{"compound": "Ho1 Li1 O2", "space_group": "#14", "system": "at 600 kelvin", "method": "r2SCAN", "lattice thermal conductivity within one 100 nm grain (a) [W/(m K)]": 2.7, "lattice thermal conductivity within one 100 nm grain (b) [W/(m K)]": 2.7, "lattice thermal conductivity within one 100 nm grain (c) [W/(m K)]": 2.4}
{"compound": "As4 Cd1 Ge2 Mg1", "space_group": "#82", "method": "HSE06 with spin–orbit coupling", "undoped conductivity over relaxation time (a, 600 K) [×10¹⁸ per Ω m s]": 5.6e-05, "undoped conductivity over relaxation time (a, 900 K) [×10¹⁸ per Ω m s]": 0.0041, "undoped conductivity over relaxation time (c, 600 K) [×10¹⁸ per Ω m s]": 5.7e-05, "undoped conductivity over relaxation time (c, 900 K) [×10¹⁸ per Ω m s]": 0.0040}
{"compound": "Ba1 O8 Ru4", "space_group": "#87", "method": "r2SCAN", "net moment [μB per atom]": 0.00}
{"compound": "Mg1 Sn3 Te4", "space_group": "#123", "method": "r²SCAN+rVV10", "states at the Fermi level per eV per atom of its element (Sn 5s)": 0.001, "states at the Fermi level per eV per atom of its element (Sn 5p)": 0.007, "states at the Fermi level per eV per atom of its element (Te 5s)": 0.001, "states at the Fermi level per eV per atom of its element (Te 5p)": 0.001}
{"compound": "Al1 Au1", "space_group": "#164", "system": "4/4 superlattice", "method": "PBEsol", "volume [Å³ per atom]": 16.6}
{"compound": "Cu1 Hf1 S4 Sc1", "space_group": "#74", "system": "n-type carriers", "method": "HSE06 with spin–orbit coupling", "highest power factor over relaxation time (300 K) [×10¹⁰ W/(m K² s)]": 2.8, "highest power factor over relaxation time (600 K) [×10¹⁰ W/(m K² s)]": 12, "highest power factor over relaxation time (900 K) [×10¹⁰ W/(m K² s)]": 28}
{"compound": "Ba2 Bi1 O1 P1 Zn2", "space_group": "#8", "method": "LDA", "remark": "doubtful: it includes the strain energy of another functional's geometry", "energy of formation [eV per atom]": -1.19}
{"compound": "tetragonal La2CoO4", "space_group": "#139", "method": "r²SCAN+U", "hole mass (in the ab plane) [m_e]": 0.66}